When Ti3Co in Pnma is calculated with DFT-r2SCAN, the total magnetic moment per atom is 0.09 Bohr magnetons per atom.